DFT results

With r²SCAN with HSE06 band edges, we obtain for In on Cd's site in Ag2CdZn3Ga2S8 (P1) a unpaired electrons (charge +1) of 0.00, a unpaired electrons (charge 0) of 1 and a unpaired electrons (charge -1) of 0.00.
With r²SCAN+U+rVV10, we obtain for Mn2Rb3Br7 (I4/mmm) an electron effective mass of 0.42 m_e.
Calculations on interstitial chlorine in SmSeO3Cl (Pnma) with r²SCAN with HSE06 band edges (remark: further charges may be stable; 4f levels left out) yield a transition level above valence band (+1/-1) of 1.65 eV and a transition level below conduction band (+1/-1) of 4.39 eV.
Calculations on tin-119 Mössbauer spectra of SnGaLiSe4 (I-4) with r²SCAN+rVV10 yield an isomer shift against CaSnO3 or SnO2 (Sn) of 1.58 mm/s, a quadrupole splitting (Sn) of 0.02 mm/s, a field gradient Vzz (Sn) of -0.28 ×10²¹ V/m² and a field gradient's asymmetry (Sn) of 0.00.